Calculated properties

r2SCAN meta-GGA predicts that Mo5NiRh6 (Immm) has a permittivity at 633 nm (ε1) of -10 and a permittivity at 633 nm (ε2) of 45.

r2SCAN meta-GGA predicts that Sr2Mg4Au3Zn (P-4m2) has a permittivity at 633 nm (ε1) of -16 and a permittivity at 633 nm (ε2) of 13.

r2SCAN meta-GGA predicts that Mg3Pd12Au (P4/mmm) has a permittivity at 633 nm (ε1) of -8.8 and a permittivity at 633 nm (ε2) of 16.

r2SCAN meta-GGA predicts that Rh₂Ga₉ (#7) has a permittivity at 633 nm (ε1) of 4.7 and a permittivity at 633 nm (ε2) of 36.

r2SCAN meta-GGA gives La₂Au₃Ga (#44) a permittivity at 633 nm (ε1) of -2.4 and a permittivity at 633 nm (ε2) of 12.

r2SCAN meta-GGA gives MgMnGe (#129) a permittivity at 633 nm (ε1) of 13 and a permittivity at 633 nm (ε2) of 20.

r²SCAN+rVV10 predicts that In₅Sn₂Bi₄ (#10) has a permittivity at 633 nm (ε1) of -21 and a permittivity at 633 nm (ε2) of 28.

r2SCAN meta-GGA gives D022 NbGa₃ a permittivity at 633 nm (ε1) of 19 and a permittivity at 633 nm (ε2) of 25.

r2SCAN meta-GGA gives Ba₂Mg₁₂Zn₅ (#166) a permittivity at 633 nm (ε1) of -21 and a permittivity at 633 nm (ε2) of 21.

r²SCAN+rVV10 predicts that Ba₃Al₂Sb₄ (#12) has a permittivity at 633 nm (ε1) of 14 and a permittivity at 633 nm (ε2) of 8.8.

r2SCAN meta-GGA predicts that CaMg5In6 (Immm) has a permittivity at 633 nm (ε1) of -20 and a permittivity at 633 nm (ε2) of 19.

r2SCAN meta-GGA predicts that Mg₂Ni₃Al (#166) has a permittivity at 633 nm (ε1) of -10 and a permittivity at 633 nm (ε2) of 17.